Simulation summary

HSE06 predicts that cadmium manganese chloride (CdMn3Cl8) [No. 166] has a sizes of the largest moments within atomic spheres (Mn) of 4.51 μB.
DD-r2SCANH with spin-orbit coupling gives Y3K2BO4N2 [No. 166] an excess of the least direct gap over the band gap by DD-r2SCANH of 0.19 eV.
HSE06 predicts that strontium calcium tin arsenide (SrCaSn2As2) [No. 99] has a computed band gap with spin-orbit coupling of 0.00 eV.
r2SCAN gives InGa2F9 [P321] a bulk modulus of 29 GPa.
r2SCAN predicts that alpha-ThSi2-type lanthanum disilicide has a resistivity at 300 K of 23.0 μΩ cm. Experimentally, it has a resistivity of 236 μΩ cm (tetragonal).
optPBE-vdW predicts that intermetallic MgNbCu4 [No. 216] (remark: without LO-TO splitting) has a top optical phonon of 320 cm⁻¹.
r2SCAN gives intermetallic YCuGa [No. 62] a field gradient Vzz (Ga) of 6.87 ×10²¹ V/m², a field gradient's asymmetry (Ga) of 0.07, a quadrupole coupling size (Ga) of 28.4 MHz and a highest NQR line (Ga) of 14.2 MHz.
HSE06 predicts that N on O's site in MgPdPt2O6 [Cmmm] (site 8p at 0.21 0.37 0) has a transition level above valence band (0/-1) of 1.17 eV and a transition level below conduction band (0/-1) of 1.00 eV.
HSE06 gives a W_Hf-H_i pair in ordered Hf0.5Zr0.5O2 [No. 7] (chemically ordered alloy) a binding energy (positive if they attract) (Fermi level at the host's own trapped hole's level) of -0.23 eV, a binding energy (positive if they attract) (Fermi level at mid-gap) of -0.23 eV and a binding energy (positive if they attract) (between neutral defects) of 1.60 eV.
r2SCAN predicts that NbCaSbO6 [No. 163] (at 600 kelvin) has a lattice thermal conductivity of 3.2 W/(m K), an isotopically pure lattice thermal conductivity of 3.2 W/(m K), a lattice thermal conductivity in 100 nm grains of 2.6 W/(m K), a lattice thermal diffusivity of 1.1 mm²/s, an isochoric heat capacity of 2.85 MJ/(m³ K) and a heat capacity weighted anharmonic linewidth percent of frequency of 4.5.
r2SCAN+U predicts that cesium iron gallium fluoride (CsFeGaF6) [No. 5] has an electron density of states mass of 0.36 m_e, an effective density of conduction states at 300 K of 5.4e+18 per cm³, a distance to the next conduction band of its spin of 2.53 eV, a distance to the conduction bottom of the other spin of 0.12 eV, a hole density of states mass of 23 m_e and an effective density of valence states at 300 K of 2.8e+21 per cm³.
r2SCAN gives intermetallic Pt2AuCu [No. 99] a lattice constant a of 2.781 Å, a lattice constant c of 7.693 Å, a density of 18.16 g/cm³ and a mean distance to the nearest neighbour of 2.681 Å.
r2SCAN+U+rVV10 gives barium copper chloride (Ba2CuCl6) [No. 14] a field gradient Vzz (Ba) of 4.39 ×10²¹ V/m², a field gradient's asymmetry (Ba) of 0.52, a quadrupole coupling size (Ba) of 25.0 MHz, a highest NQR line (Ba) of 13.1 MHz, a field gradient Vzz (Cu) of -15.4 ×10²¹ V/m² and a field gradient's asymmetry (Cu) of 0.12.
DD-RSH-CAM gives the Va_N defect in Al3O3N [No. 166] (remark: further charges may be stable) a transition level above valence band (+3/+2) of 2.12 eV, a transition level below conduction band (+3/+2) of 5.19 eV, a transition level above valence band (+2/+1) of 2.60 eV, a transition level below conduction band (+2/+1) of 4.72 eV, a transition level above valence band (+1/0) of 6.12 eV and a transition level below conduction band (+1/0) of 1.19 eV.
r2SCAN predicts that the (100) surface of Cs2CrO4 [Pnma] (ending in Cs over O, from the bulk band edges) has a surface electron affinity of 2.25 eV.
r2SCAN gives the GaN (0001)–YSb interface an interface energy of 0.78 J/m².
HSE06 gives a C_O-N_O pair in low quartz (silica) (remark: C_O–N_O(-3) may not be converged) a net spin moment (charge -3) of 0 μB.
r2SCAN predicts that the (001) surface of Ba4Mg(CN2)4F2 [P21/c] (ending in N over C, BaN (out of BaN2) and BaN2, from the bulk band edges) has a surface electron affinity of 0.65 eV.
r2SCAN gives the Ti_Zr defect in a-Zr33.33O66.67 (⟨…⟩ over sites) (remark: the same calculation in HSE06 failed its lab check; a learned potential made the glass) a transition level above valence band (+1/0) of 0.17 eV, a transition level above valence band (0/-1) of 3.12 eV and a transition level above valence band (-1/-2) of 3.90 eV.
r2SCAN+U gives yttrium cobalt fluoride (YCoF6) [No. 5] a mean Bader charge (Y) of 2.43 e, a mean Bader charge (Co) of 2.04 e and a mean Bader charge (F) of -0.75 e.
r2SCAN predicts that yttrium ruthenium oxide (Y2RuO5) [No. 14] has a density of 5.95 g/cm³, an energy above competing phases of 63 meV/atom and a cohesive energy of 6.44 eV/atom.
PBEsol gives scandium gallium fluoride (Sc2GaF9) [No. 164] a shear modulus (Hill average) of 46.29 GPa, a Young's modulus (Hill average) of 120.9 GPa, a highest zone-centre vibration of the computed cell of 665.7 cm⁻¹, an energy of mixing from ScF3 and GaF3 in the Pm-3m structure of -10.45 meV/atom, a Poisson's ratio (Hill average) of 0.306 and a longitudinal speed of sound in a polycrystal of 7.441 km/s.
r2SCAN predicts that intermetallic NbAuGaAl [No. 47] has a states at the Fermi level per eV per atom of its element (Nb 4d) of 0.56, a states at the Fermi level per eV per atom of its element (Au 5d) of 0.059, a states at the Fermi level per eV per atom of its element (Ga 4s) of 0.014, a states at the Fermi level per eV per atom of its element (Ga 4p) of 0.094 and a states at the Fermi level per eV per atom of its element (Al 3p) of 0.087.
r2SCAN predicts that Y4C2SeS [No. 187] has an energy above hull of 22 meV/atom, a cohesive energy of 6.10 eV/atom and a density of 5.15 g/cm³.